First-principles data

Compound, Space group, Functional, Result
Cu2 Li3 Pd4, No. 164, r²SCAN, shear modulus of elasticity 32 GPa; modulus of elasticity in tension 87 GPa
Mg1 Ni1 Pt1 Zr1, No. 216, r²SCAN, shear modulus of elasticity 48.4 GPa; modulus of elasticity in tension 131 GPa; lateral contraction ratio ν 0.35; D_calc 9.45 g/cm3; bulk modulus 146 GPa; universal elastic anisotropy (AU) 1.2
ZnCo2MnO4, Pmc21, r2SCAN+U, shear modulus of elasticity 34 GPa; modulus of elasticity in tension 95 GPa
C2 N2 Ta1 Zr3, No. 166, r²SCAN, shear modulus of elasticity 184 GPa; modulus of elasticity in tension 449 GPa; lateral contraction ratio ν 0.22; D_calc 8.74 g/cm3; bulk modulus 271 GPa; universal elastic anisotropy (AU) 0.16
Ba8 Pt3 S1, No. 166, r2SCAN+rVV10, shear modulus of elasticity 6.3 GPa; modulus of elasticity in tension 16.9 GPa; lateral contraction ratio ν 0.33; D_calc 5.26 g/cm3; bulk modulus 16.0 GPa; universal elastic anisotropy (AU) 2.2
O5 V4, No. 87, r2SCAN+U, shear modulus of elasticity 106 GPa; modulus of elasticity in tension 266 GPa
Ir4CuB3, Pmmm, r²SCAN, shear modulus of elasticity 107 GPa; modulus of elasticity in tension 286 GPa; lateral contraction ratio ν 0.33; D_calc 15.9 g/cm3; bulk modulus 278 GPa; universal elastic anisotropy (AU) 0.71
Ge3 Ir6 La1 Si1, No. 187, r²SCAN, shear modulus of elasticity 106 GPa; modulus of elasticity in tension 277 GPa; lateral contraction ratio ν 0.30; D_calc 14.8 g/cm3; bulk modulus 232 GPa; universal elastic anisotropy (AU) 0.02